Calculated properties

Within r2SCAN+U, monoclinic O4 Tl2 V1 (P2₁/m, monoclinic) is found to have a K_0 of 52 GPa. Within r²SCAN, hexagonal Rh3 V1 (P6₃/mmc, hexagonal) (fixed VCu₃ cell) is found to have a D(E) averaged from about 0.2 eV below to about 0.2 eV above E_F of 0.517 states/eV per atom. tetragonal Cd1 Mg1 Te2 (P4/mmm, tetragonal) was studied in GGA-PBEsol, where its D(E) averaged from about 0.4 eV below to about 0.4 eV above E_F equals 0.326 states/eV per atom. Within r²SCAN, orthorhombic Ir2 Sn1 Y2 (Immm, orthorhombic) is found to have an avg. Im ε_inter for λ from 800 to 2500 nm of 25.